Computed values

When a (100)-oriented surface of indium oxide InO (space group I4/mmm) (top layer InO, then InO, from the bulk band edges) is calculated with HSE06, the VBM depth below vacuum is 5.24 eV.
When LaSc3InN5 (space group C2/m) is calculated with r2SCAN, the formation energy from the elements is -1.58 eV per atom.